DFT results

We ran r2SCAN+U on Li$_4$Ni$_3$Sn$_3$Nb$_2$O$_{16}$ (space group Cm, monoclinic) and found that its energy above the convex hull is 40 meV/atom, its calculated density is 5.38 g/cm³ and its formation energy E$_f$ calculated with spin–orbit coupling (SOC) is -2.141 eV atom⁻¹.
When Cs$_2$NaErF$_6$ double perovskite (T/K = 300) is calculated with r²SCAN, the wavenumber below which vibrational modes carry 50% of the heat current is 35 cm⁻¹ and the wavenumber below which vibrational modes carry 90% of the heat current is 100 cm⁻¹.
We ran GGA-PBEsol on Ti$_4$ZrN$_4$ (space group I4/m, tetragonal) (biaxial ε$_∥$ = -3%, (001) plane) and found that its atomic volume is 10.4 Å³/atom.
When Dy$_2$Ni$_2$Sn (space group P4/mbm, tetragonal) is calculated with r²SCAN, the stiffness coefficient c$_{11}$ is 143 GPa, the stiffness coefficient c$_{12}$ is 65.8 GPa, the stiffness coefficient c$_{13}$ is 79.0 GPa, the stiffness coefficient c$_{33}$ is 120 GPa, the stiffness coefficient c$_{44}$ is 47.3 GPa and the stiffness coefficient c$_{66}$ is 42.8 GPa.
We ran r²SCAN on Zr$_2$Ag$_3$ (space group P4/nmm, tetragonal) and found that its bulk modulus B$_0$ is 119 GPa.
We ran r²SCAN on Hf2RhPt5 (space group Pbam) and found that its volume-specific absorption cross-section σ$_{abs}$/V of a small sphere in H₂O (400–700 nm) is 7.2 μm²/μm³ and its volume-specific absorption cross-section σ$_{abs}$/V of a small sphere in H₂O (700–1350 nm) is 2.8 μm²/μm³.
We ran HSE on RaGdAgSe$_3$ (space group Cmcm, orthorhombic) and found that its computed band gap E$_g$ is 2.15 eV.
When Lu$_3$HfPd$_4$ (space group Cm, monoclinic) (+1.6% [001] uniaxial strain, lateral dimensions fixed) is calculated with vdW-DF-cx, the DOS within ~0.2 eV of E$_F$ is 0.585 states/eV per atom.
We ran GGA-PBEsol on Na$_2$MgZnAs$_2$ (space group P$\bar{4}$m2, tetragonal) (remark: without LO-TO splitting) and found that its maximum zone-center phonon frequency (no LO-TO splitting) is 305 cm⁻¹.
We ran r2SCAN+rVV10 on CaIn2SnTe4 (space group P2/m) (remark: metallic, and in good metals electrons carry most of the heat) and found that its B/G ratio is 2.49, its longitudinal speed of sound is 3.38 km/s, its transverse elastic wave velocity v$_t$ is 1.73 km/s, its mean sound velocity v$_m$ is 1.94 km/s, its Debye temp. is 184 K and its amorphous limit of the lattice thermal conductivity is 0.39 W/mK.
When Rb$_3$Mg$_2$SnF$_9$ (space group P$\bar{3}$m1, trigonal) is calculated with r²SCAN, the density of states effective mass for electrons is 10 m₀, the effective DOS N$_c$ (T = 300 K) is 8.1e+20 per cm³, the spacing of the two lowest CBs is 0.20 eV, the hole effective mass m$_h$* is 5.1 m₀, the valence-band density-of-states effective mass is 11 m₀ and the effective density of states at the valence band edge at 300 K is 9.7e+20 per cm³.
When InSbSe$_3$ (space group Pnma, orthorhombic) is calculated with r2SCAN+rVV10, the computed direct-gap volume deformation potential a$_V$ is 1.93 eV and the bulk modulus B is 28.2 GPa.
When C6H12N6O10Zn (space group P-1) is calculated with r2SCAN+rVV10, the B/G ratio is 1.90, the longitudinal speed of sound is 4.56 km/s, the transverse elastic wave velocity v$_t$ is 2.53 km/s, the mean sound velocity v$_m$ is 2.82 km/s, the Debye temp. is 403 K and the amorphous limit of the lattice thermal conductivity is 1.2 W/mK.
We ran r2SCAN+rVV10 with HSE06 band edges on the thorium dioxide (111)/yttrium disilicate (110) heterointerface and found that its valence band offset E$_v$(ThO$_2$) − E$_v$(Y$_2$Si$_2$O$_7$) is 0.77 eV and its conduction band offset E$_c$(ThO$_2$) − E$_c$(Y$_2$Si$_2$O$_7$) is 0.19 eV.
We ran r2SCAN+rVV10 on CsRb$_2$NbTe$_4$ (space group I$\bar{4}$2m, tetragonal) and found that its CBM effective mass is 0.91 m₀.
When CaMgAu$_2$ (space group P4/mmm, tetragonal) (+3.6% [100]/[001] shear strain) is calculated with HISS, the lowest zone-center optical phonon frequency (negative if imaginary) is 58.66 cm⁻¹.
When Ca$_5$SnSe$_6$ (space group C2/m, monoclinic) is calculated with r2SCAN+rVV10, the stiffness coefficient c$_{44}$ is 43.8 GPa, the stiffness coefficient c$_{55}$ is 43.9 GPa, the stiffness coefficient c$_{66}$ is 34.6 GPa, the stiffness coefficient c$_{15}$ is -13.0 GPa, the stiffness coefficient c$_{25}$ is 13.0 GPa and the stiffness coefficient c$_{35}$ is 0.0 GPa.
When BaRh$_2$Bi$_2$ (space group Fddd, orthorhombic) is calculated with r2SCAN+rVV10, the imaginary part of the interband dielectric function at 0.5 eV is 50, the imaginary part of the interband dielectric function at 0.75 eV is 30, the imaginary part of the interband dielectric function at 1 eV is 24, the imaginary part of the interband dielectric function at 1.25 eV is 19, the imaginary part of the interband dielectric function at 1.5 eV is 19 and the imaginary part of the interband dielectric function at 2 eV is 14.
We ran HSE06 with spin–orbit coupling on hole transport in SiO$_2$ (space group P6$_3$22, hexagonal) and found that its maximum PF/τ at 300 K is 19 ×10¹⁰ W/(m K² s).
When electron carriers in Li$_2$Nb$_4$O$_{11}$ (space group C2/m, monoclinic) is calculated with r2SCAN with spin–orbit coupling, the thermopower at 600 K for a doping level of 1e+18 cm⁻³ is -668 uV/K, the thermopower at 600 K for a doping level of 1e+19 cm⁻³ is -470 uV/K, the thermopower at 600 K for a doping level of 1e+20 cm⁻³ is -271 uV/K and the thermopower at 600 K for a doping level of 1e+21 cm⁻³ is -81 uV/K.
We ran HSE06 with spin–orbit coupling on hole transport in Tl$_2$C$_2$O$_4$ (space group P2$_1$/c, monoclinic) and found that its maximum PF/τ at 300 K is 16 ×10¹⁰ W/(m K² s), its maximum PF/τ at 600 K is 32 ×10¹⁰ W/(m K² s) and its maximum PF/τ at 900 K is 38 ×10¹⁰ W/(m K² s).
When a Mo-on-Hf antisite defect ($\mathrm{Mo_{Hf}}$) in beta-HfMo$_2$O$_8$ (space group C2/c, monoclinic) is calculated with r2SCAN with HSE06 band edges (remark: further charges may be stable), the no-phonon line energy for hole trapping by the defect in charge state +1 is 2.40 eV, the lattice relaxation energy for hole capture by the +1 charge state is 0.70 eV, the mean phonon energy of the q → q + 1 hole-capture transition with q = +1 is 82 meV, the lower bound on the Huang–Rhys factor S for hole capture in charge state +1 is 8.5, the ΔE$_b$ (classical, nonradiative hole capture, q = +1) is 1.04 eV and the photoluminescence peak energy for radiative recombination of a valence-band hole with the defect in charge state +1 is 1.70 eV.
When Cs$_2$SiH$_5$F (space group I4mm, tetragonal) is calculated with r²SCAN, the band-gap shift per unit pressure is 168 meV/GPa, the computed volumetric deformation potential of the energy gap is -2.93 eV, the computed direct-gap volume deformation potential a$_V$ is -3.68 eV and the bulk modulus B is 17.4 GPa.
When Sr$_2$LaIr (space group Amm2, orthorhombic) is calculated with r2SCAN+rVV10, the stiffness coefficient c$_{11}$ is 79.8 GPa, the stiffness coefficient c$_{12}$ is 30.0 GPa, the stiffness coefficient c$_{13}$ is 10.8 GPa, the stiffness coefficient c$_{22}$ is 67.4 GPa, the stiffness coefficient c$_{23}$ is 18.1 GPa and the stiffness coefficient c$_{33}$ is 39.1 GPa.